DFT results

When holes in LuAlO3 (space group Pnma) is calculated with r2SCAN with spin–orbit coupling (remark: The holes are so heavy that they may hop rather than move in bands, which the calculation assumes), the Seebeck coefficient at 300 K (doping 1e+18 per cm³) is 764 μV/K, the Seebeck coefficient at 300 K (doping 1e+19 per cm³) is 566 μV/K, the Seebeck coefficient at 300 K (doping 1e+20 per cm³) is 372 μV/K and the Seebeck coefficient at 300 K (doping 1e+21 per cm³) is 196 μV/K. When SbO(AsO4) (space group #85) is calculated with r2SCAN+rVV10, the net moment is 0.0 μB/atom. We ran r2SCAN+rVV10 with HSE06 band edges on CuZn(110) on Hf-ended SrHfO3(101) (orthorhombic perovskite structure) and found that its electron barrier is 2.73 eV. We ran DFT (PBEsol) on MoN (space group P63/mmc) (-1% biaxial strain in the (11-20) plane) and found that its density of states within about 0.2 eV of the Fermi level is 0.371 states/eV per atom, its energy relative to the unstrained cell is 4.974 meV/atom and its mean in-plane stress, positive in tension is -8.254 GPa. When 6H-perovskite Ba3CaRu2O9 (10-10) (terminated by 2 Ba (out of Ba2Ru2) over 2 O, 2 O, 2 Ru (out of Ba2Ru2) and 4 O, from the bulk band edges) is calculated with DFT (r2SCAN), the surface electron affinity is 2.1 eV. When TaWCo4 (space group #65) is calculated with vdW-DF2 (remark: doubtful: it includes the strain energy of another functional's geometry), the energy of formation is 0.1 eV/atom. When BiO(NO3) (space group Aem2) is calculated with r2SCAN+rVV10, the electron mass within layers is 0.75 m_e, the electron density of states mass is 1.8 m_e, the effective density of conduction states at 300 K is 5.9e+19 per cm³, the distance to the next conduction band is 0.51 eV, the hole mass is 4.2 m_e and the hole mass within layers is 2.9 m_e. We ran DFT (r2SCAN) on MnZn2Ga (space group #139) and found that its mean Bader charge (Mn) is 0.41 e, its mean Bader charge (Zn) is -0.10 e and its mean Bader charge (Ga) is -0.22 e.